Calculated properties

[a dielectric-dependent hybrid + spin-orbit coupling] β-Ga2O3/β-AlxIn1−xGaO3 (x = 0.75) grown on β-Al0.5In0.5GaO3(010) (remark: this method failed a lab check: barrier for holes): valence band lineup (β-Ga2O3 measured from β-Al0.75In0.25GaO3) = 0.0283 eV